DFT results

At the DFT-LDA level, CsLi2F3 [I4/mmm] shows a unit cell volume (Z = 2) of 148.4 Å³.
According to r2SCAN meta-GGA, AuSnSb₂ [Cmmm] has a volume of the conventional unit cell (Z = 2) of 206.4 Å³.
According to PBE+U, Rb₃Mn₂ZnF₉ [P6₃/mmc] has a unit-cell volume of 485.1 Å³, a number of atoms in the cell of 30 and a volume per atom of 16.17 Å³.
According to r2SCAN+rVV10, C₁₂H₄Cl₄O₂ [P1̄] has a unit cell volume (66 atoms) of 862.0 Å³ and a volume per atom of 13.06 Å³.
At the DFT (PBE) level, TlTeS₂ [C2/m] shows a cell volume of 436.3 Å³ and a number of formula units Z of 4.
At the vdW-DF2 level, Zr₃TiP₂Se₄ [Pm] shows a volume of the conventional unit cell of 239.0 Å³ and a number of formula units Z of 1.
At the r2SCAN meta-GGA level, WRu [Pmma] shows a volume of the conventional unit cell of 59.15 Å³ and a number of formula units Z of 2.
At the r2SCAN+rVV10 level, Li2PdO2 [Immm] shows a conventional cell volume of 102.3 Å³ and a number of formula units Z of 2.
At the DFT-LDA level, InBAl₂As₄ [Pm] shows a unit cell volume of 168.3 Å³ and a number of atoms in the cell of 8.
At the r2SCAN meta-GGA level, ScAl₂N₃ [Cmc2₁] shows a cell volume of 276.2 Å³, a number of atoms in the cell of 24 and a volume per atom of 11.51 Å³.
According to PET-OMat-S (machine-learned potential), Cd3Hg2Se3Te2 [Cm] has a unit-cell volume (20 atoms) of 653.0 Å³ and a volume per atom of 32.65 Å³.
At the revPBE level, awaruite (FeNi₃) shows a cell volume V (Z = 1) of 45.48 Å³.
According to r2SCAN meta-GGA, CdS (cadmium(II) sulfide) [R3m] has a unit cell volume (hexagonal axes) of 457.1 Å³ and a number of atoms in the cell of 18.
According to DFT (PBE), La₆Mn₂₃C [Fm3̄m] has a volume of the unit cell of 1842 Å³ and a number of atoms in the cell of 120.
According to r2SCAN meta-GGA, Sc4Ir2Pt [R-3m] has a volume of the unit cell (hexagonal axes, 21 atoms) of 394.9 Å³.
According to r2SCAN meta-GGA, MnFe₆PtN₂ [I4/mmm] has a cell volume V (40 atoms) of 452.4 Å³.
According to r2SCAN meta-GGA, tetragonal lead titanium oxide has a unit cell volume (Z = 1) of 65.17 Å³ and a volume per atom of 13.03 Å³.
At the DFT-LDA level, NiPdIn₄ [P4/mmm] shows a cell volume V of 118.1 Å³ and a number of formula units Z of 1.
According to SevenNet-l3i5 (machine-learned potential), NbWB [Cmcm] has a unit cell volume (12 atoms) of 156.2 Å³.
At the r2SCAN+D3(BJ) level, NiAs-type magnesium selenide shows a cell volume (4 atoms) of 80.15 Å³.
At the DFT (PBEsol) level, Co₃AgCu₄In₄ [P3m1] shows a volume of the unit cell of 174.3 Å³ and a number of atoms in the cell of 12.
At the r2SCAN meta-GGA level, KCu₂Cl₃ [Cmcm] shows a cell volume V of 565.0 Å³ and a number of formula units Z of 4.
At the rVV10 level, C₆H₁₂N₄O₈Sn [P1̄] shows a unit cell volume of 645.8 Å³ and a number of atoms in the cell of 62.
At the r2SCAN+rVV10 level, AgTaSb2Te6 [P21/m] shows a volume of the conventional unit cell of 594.4 Å³ and a number of formula units Z of 2.
According to r2SCAN meta-GGA, Mg2CuZn3 [P63/mmc] has a unit cell volume (12 atoms) of 184.8 Å³ and a volume per atom of 15.40 Å³.
According to r2SCAN meta-GGA, CsZr₂₇Bi₁₈N₁₈ [P3m1] has a unit-cell volume of 1475 Å³ and a number of atoms in the cell of 64.
At the PET-OMat-S (machine-learned potential) level, CrRu₃ [Pm3̄m] shows a volume of the unit cell of 53.50 Å³, a number of formula units Z of 1 and a volume per atom of 13.37 Å³.
At the r2SCAN meta-GGA level, rock-salt CsF [Fm-3m] shows a unit cell volume (8 atoms) of 217.9 Å³.
According to PET-OMat-S (machine-learned potential), LiFeAs [P4/nmm] has a cell volume V (Z = 2) of 86.87 Å³ and a volume per atom of 14.48 Å³.
According to r2SCAN meta-GGA, Pt3O8 [R-3] has a volume of the unit cell (hexagonal axes, Z = 3) of 350.2 Å³.
At the r2SCAN+rVV10 level, ZrCo₃B₂ [P6/mmm] shows a unit cell volume of 60.48 Å³ and a number of formula units Z of 1.
According to PET-MAD-S 1.6 (machine-learned potential), FrLiTe [P4/nmm] has a conventional cell volume (Z = 2) of 218.4 Å³.